At the r²SCAN level, YIr2B2 (space group Fddd) shows a B0 of 210 GPa.